{"compound": "Ga4AuPt3Y2", "space_group": "P-4m2, tetragonal", "method": "DFT-r2SCAN", "resistivity times mean free path along worst axis [×10⁻¹⁶ Ω m²]": 34.7}
{"compound": "Ir4RhLa8", "space_group": "R-3m, rhombohedral", "method": "DFT-r2SCAN", "resistivity times mean free path along worst axis [×10⁻¹⁶ Ω m²]": 28.0, "spin polarisation of current [%]": 32}
{"compound": "PtFeW2", "space_group": "I4/mmm, tetragonal", "method": "DFT-r2SCAN", "resistivity times mean free path along worst axis [×10⁻¹⁶ Ω m²]": 22.5}
{"compound": "Ba2AuZnN", "space_group": "P21/m", "method": "r2SCAN+rVV10", "resistivity times mean free path along worst axis [×10⁻¹⁶ Ω m²]": 41.5}